First-principles data

[DFT (r2SCAN)] rock-salt BaS [Fm-3m, #225]: cell volume = 264.8 Å³, number of atoms in the cell = 8
[DFT (r2SCAN)] ScTa₃Ru₄ [Pmmm, #47]: unit-cell volume = 126.6 Å³, number of atoms in the cell = 8